Computed values

Rb3U2PuS6 (C2/m); r2SCAN+rVV10; total DOS at the Fermi energy calculated with SOC: 0.23 per eV per atom
AlWReO8 (P3m1); HSE06; calculated min. direct gap: 4.62 eV; calculated SOC-corrected band gap: 4.52 eV; calculated smallest same-k valence-to-conduction gap with SOC: 4.57 eV
LiLa(CN2)2 (P21/m), at 300 K; r²SCAN; C_V: 2.16 MJ/(m³ K)
AgO (P21/c); r2SCAN with spin–orbit coupling (remark: The undoped crystal's own electrons and holes change the coefficient by 10 μV/K or more up to 10¹⁹ per cm³ at 300 K, up to 10²⁰ at 600 K and up to 10²¹ at 900 K, and the second set's often at heavier doping and lower temperature too. Those values, of which some even have their sign reversed, hang on the gap, and on giving electrons and holes the same relaxation time. r2SCAN usually makes a gap too narrow. HSE06 gives these bands a gap of 0.84 eV); σ/τ (undoped, 300 K): 0.28 ×10¹⁸ per Ω m s; σ/τ (undoped, 600 K): 3.8 ×10¹⁸ per Ω m s; σ/τ (undoped, 900 K): 11 ×10¹⁸ per Ω m s
CoSn (Pnma); r²SCAN; net spin moment: 0.00 μ_B/atom
Ag2GeSeS2 (Cmc21); HSE06; calculated min. direct gap: 1.46 eV
cubic GdNiSb; r²SCAN; dE_g/dP: 5.5 meV/GPa; calculated change in band gap per unit volumetric strain: -0.53 eV; calculated direct band gap deformation potential ∂E_g,dir/∂ln V: -0.38 eV; logarithmic volume derivative of the magnetic moment: 0.06; hydrostatic bulk modulus: 95.3 GPa
CsInRuH6 (P312); HSE06; calculated E_g^dir: 3.358 eV; G_H: 13.29 GPa; modulus of elasticity (Hill average): 35.88 GPa; second-order elastic constant C11: 94.48 GPa; second-order elastic constant C12: 47.03 GPa; second-order elastic constant C13: 10.56 GPa
TlGa3Te4S4 (P1); N12 (remark: doubtful: the gap is so narrow that the bands may be inverted); m_h* (harmonic average over directions): 0.523 m_0
BiSiSe3 (R-3), iodine-for-selenium substitution, in the growth that favours it most; r2SCAN+rVV10 with HSE06 band edges (remark: further charges may be stable); formation energy in the +1 charge state with the Fermi level at the valence band maximum: 0.50 eV; formation energy in the -1 charge state with the Fermi level at the valence band maximum: 2.43 eV
Ti4VSe8 (C2/m); HSE06; net spin moment: 0.19 μ_B/atom
RbK2PdF5 (P4/mbm), mobile electrons; HSE06 with spin–orbit coupling (remark: The electrons are so heavy that they may hop rather than move in bands, which the calculation assumes); highest power factor normalised by the relaxation time at room temperature: 4.2 ×10¹⁰ W/(m K² s); highest power factor normalised by the relaxation time at 600 K: 2.5 ×10¹⁰ W/(m K² s); highest power factor normalised by the relaxation time at 900 K: 1.7 ×10¹⁰ W/(m K² s)
yttrium mononitride (P63/mmc); r²SCAN; formation energy per atom: -1.92 eV/atom; vs lab value: YN (fcc, Fm-3m): formation enthalpy = -71.5 kcal/mol (298 K)
full-Heusler MnPd2Sn; PBEsol+DMFT; largest persistent d-electron local moment in the paramagnet: 3.949 μ_B; maximum short-time (τ = 0) d-shell moment: 4.029 μ_B
a-Si0.91Sr0.09O1.91; r2SCAN+rVV10 (remark: a learned potential made the glass); mean Born charge of O: -1.63 e; mean Born charge of Si: 3.19 e; mean Born charge of Sr: 2.38 e
Ba2ZnIn3Sn4 (P-4m2); r²SCAN (remark: metallic, and in good metals electrons carry most of the heat); B/G ratio: 2.96; longitudinal sound velocity: 3.12 km s⁻¹; transverse elastic wave velocity v_t: 1.50 km s⁻¹; average sound speed v_avg: 1.69 km s⁻¹; Debye temperature: 161 K; minimum lattice thermal conductivity: 0.35 W/(m K)
L12 Fe3Ge, double counting: fixed, bands: r2scan, kelvin: 600; r2SCAN+DMFT at 600 K with a fixed double counting, paramagnetic; DMFT-calculated electronic gap of the paramagnet: 0.0 eV; largest long-time local moment (z component, paramagnetic DMFT): 1.43 μ_B; largest single-axis instantaneous local moment from dynamical mean-field theory: 2.14 μ_B
Ba2CaCu3F14 (C2/c); r2SCAN shifted to the HSE06 gap; calculated absorption edge offset above E_g: 0.00 eV; threshold energy for direct absorption of 10 per micrometer: 2.05 eV; theoretical maximum power conversion efficiency of a 0.5 μm thick solar cell from direct absorption: 13.9 %
La2Sc2Sb2P (I4/mmm); r2SCAN+rVV10; average net Bader charge per La atom: 1.37 e; average net Bader charge per Sc atom: 1.51 e; average net Bader charge per Sb atom: -1.85 e; average net Bader charge per P atom: -2.07 e
IrTaO4 (P21/c); HSE06; calculated band-gap energy: 1.56 eV
SrGeSe2 (Pmc21); r2SCAN with spin–orbit coupling (remark: The undoped crystal's own electrons and holes change the coefficient by 10 μV/K or more up to 10¹⁸ per cm³ at 900 K, and the second set's often at heavier doping and lower temperature too. Those values hang on the gap, and on giving electrons and holes the same relaxation time. r2SCAN usually makes a gap too narrow. HSE06 gives these bands a gap of 1.07 eV); σ/τ (undoped, 600 K): 0.00091 ×10¹⁸ per Ω m s; σ/τ (undoped, 900 K): 0.032 ×10¹⁸ per Ω m s
Ti2VZn2 (C2/m); r²SCAN; Bader volume averaged over Ti sites: 12.8 Å^3; Bader volume averaged over V sites: 15.5 Å^3; Bader volume averaged over Zn sites: 17.3 Å^3
barium trisulfide (P21212), p-type carriers; r2SCAN with spin–orbit coupling (remark: The undoped crystal's own electrons and holes change the coefficient by 10 μV/K or more up to 10¹⁸ per cm³ at 900 K, and the second set's often at heavier doping and lower temperature too. Those values hang on the gap, and on giving electrons and holes the same relaxation time. r2SCAN usually makes a gap too narrow. HSE06 gives these bands a gap of 1.98 eV); 900 K Seebeck coefficient when doped to 1e+18 carriers per cubic centimeter: 678 uV/K; 900 K Seebeck coefficient when doped to 1e+19 carriers per cubic centimeter: 571 uV/K; 900 K Seebeck coefficient when doped to 1e+20 carriers per cubic centimeter: 374 uV/K; 900 K Seebeck coefficient when doped to 1e+21 carriers per cubic centimeter: 175 uV/K
ErTi2Ga4 (I4/mmm), +1.5% biaxial strain in the (001) plane, other dimensions held; SevenNet-0 (machine-learned potential); strain energy per atom: 5.290 meV atom⁻¹; average in-plane stress (σ_xx + σ_yy)/2 (tensile > 0): 3.076 GPa
AgFe3(CO3)4 (R32); r2SCAN+U; volume: 10.4 Å^3/atom
Er2RuIn(102) slab (P4/mmm), top layer Er, then RuIn; r²SCAN; shift of the outer Er atoms toward the vacuum, relative to the slab midplane: 0.24 Å
La4N2Se2S (C2/m), p-type carriers; r2SCAN with spin–orbit coupling (remark: The undoped crystal's own electrons and holes change the coefficient by 10 μV/K or more up to 10¹⁸ per cm³ at 900 K, and the second set's often at heavier doping and lower temperature too. Those values hang on the gap, and on giving electrons and holes the same relaxation time. r2SCAN usually makes a gap too narrow. HSE06 gives these bands a gap of 1.62 eV); 300 K Seebeck coefficient when doped to 1e+18 carriers per cubic centimeter: 481 uV/K; 300 K Seebeck coefficient when doped to 1e+19 carriers per cubic centimeter: 286 uV/K; 300 K Seebeck coefficient when doped to 1e+20 carriers per cubic centimeter: 118 uV/K; 300 K Seebeck coefficient when doped to 1e+21 carriers per cubic centimeter: 42 uV/K
Ce4O4Se3 (C2/m); r²SCAN; formation energy per atom: -3.05 eV/atom
Fe3Al2 (I41/amd); revTPSS (remark: the magnetic order is undecided); maximum atomic magnetic moment μ_max: 2.38 μ_B; magnetic polarization J: 1.00 T; Fermi-level spin polarization magnitude: 52 %
NdScNpO6 (P-31c); r²SCAN; electron effective mass m_n* (density of states): 17 m_0; effective density of states in the conduction band at room temperature: 1.8e+21 per cm³; energy separation to the next conduction band of the same spin: 0.00 eV; energy offset to the CBM of the other spin channel: 0.08 eV; m_dh*: 34 m_0; hole effective density of states (Nv) at room temperature: 5e+21 per cm³
CdZn4Se5 (R3m), p-type carriers; HSE06 with spin–orbit coupling; largest ratio of power factor to scattering time at 600 K with a thermopower of at least 100 μV/K in magnitude: 6.7 ×10¹⁰ W/(m K² s)
Rb2LaGaO4 (I-4); r²SCAN; VB1–VB2 splitting: 0.00 eV